Simulation summary

AM05 gives LiMg7 (P-6m2) a unit cell volume of 176.5 Å³, a number of atoms in the cell of 8 and a volume per atom of 22.07 Å³.
r²SCAN predicts that Sc2Zr3Ge4 (P21/c) has a unit cell volume of 354.6 Å³ and a number of formula units Z of 2.
r²SCAN predicts that Li2CuSn (Fm-3m) has a unit cell volume of 244.0 Å³ and a number of atoms in the cell of 16.
MACE-MPA-0 (machine-learned potential) predicts that ScBiRu2O6 (C2/m) has a unit cell volume of 241.8 Å³, a number of atoms in the cell of 20 and a volume per atom of 12.09 Å³.
HSE06+D3 gives AlHS (R3m) a unit cell volume (hexagonal axes, 9 atoms) of 162.3 Å³.
r²SCAN predicts that W2SiGe3 (Amm2) has a unit cell volume of 175.7 Å³ and a number of atoms in the cell of 12.
PBEsol gives CaLaAsTe (R3m) a unit cell volume (hexagonal axes, 12 atoms) of 359.6 Å³ and a volume per atom of 29.97 Å³.
MACE-MPA-0 (machine-learned potential) predicts that cubic Laves phase LaIr2 has a unit cell volume of 465.8 Å³, a number of atoms in the cell of 24 and a volume per atom of 19.41 Å³.
r²SCAN+rVV10 gives BeSi4Te (P3m1) a unit cell volume (6 atoms) of 125.0 Å³.
PET-OMAD-S (machine-learned potential) predicts that TiWC (P3m1) has a unit cell volume (3 atoms) of 36.85 Å³.
r²SCAN predicts that BaSr2Hf3O9 (P4/mmm) has a unit cell volume of 210.5 Å³, a number of formula units Z of 1 and a volume per atom of 14.04 Å³.
PBEsol predicts that Pb5ZnSe6 (C2/m) has a unit cell volume (24 atoms) of 640.8 Å³.
r²SCAN gives BaMg2Ga6 (Immm) a unit cell volume of 396.4 Å³ and a number of formula units Z of 2.
SCAN predicts that ZrPtGe2 (Pmn21) has a unit cell volume of 140.3 Å³, a number of formula units Z of 2 and a volume per atom of 17.53 Å³.
MACE-MPA-0 (machine-learned potential) gives Y2Rh3Cu (R-3m) a unit cell volume (hexagonal axes, Z = 3) of 321.0 Å³.
r²SCAN gives LuAgSi (P-62m) a unit cell volume of 169.7 Å³ and a number of atoms in the cell of 9.